Simulation summary

Conduction electrons in BaTiN2 in P4/nmm was studied in HSE06 + spin-orbit coupling, where its absolute Seebeck coefficient S(T = 600 K) at doping level N = 1e+18 cm⁻³ equals -523 μV/K, its absolute Seebeck coefficient S(T = 600 K) at doping level N = 1e+19 cm⁻³ equals -325 μV/K and its absolute Seebeck coefficient S(T = 600 K) at doping level N = 1e+20 cm⁻³ equals -131 μV/K.

TiCrB4 in Immm was studied in DFT (r2SCAN), where its ρλ along the worst axis equals 20.1 ×10⁻¹⁶ Ω m² and its spin polarisation of the current equals -32 %.

Within DFT (r2SCAN), the CuSbSe (001) surface in Pnma (top layer SbSe, then Cu) is found to have a γ_surf of 0.47 J m⁻².

Within PBE0, Si on Al's site next to Zr on Al's site in wurtzite AlN in P63mc is found to have a charge-state transition level (2+/+) referenced to the VBM of 4.28 eV and a charge-state transition level (+/0) referenced to the VBM of 5.11 eV.

Within DFT (r2SCAN), Mg3Rh5B2 in P4/mbm is found to have a formation energy of -0.60 eV per atom.

A vacant phosphorus site in ZnGeAsP in Cc (at the chemical potential limit most favorable to the defect) was studied in r²SCAN with HSE06 band edges, where its ΔHf (EF = E_VBM + Eg/2) equals 1.80 eV.

Within DFT (r2SCAN), CaLa3Al8 in P3m1 is found to have a plasma energy of 2.94 eV, an RMS Fermi velocity of 3.76 ×10⁵ m/s, a ρ·λ of 23.4 ×10⁻¹⁶ Ω m², a minimum unscreened plasma frequency of 2.92 eV, a maximum plasma frequency of 2.98 eV and a ρ0λ along the best axis of 22.6 ×10⁻¹⁶ Ω m².

Gd2Mg2O5 in P2_1/m was studied in DFT (r2SCAN), where its magnetic moment equals 0.00 μ_B/atom.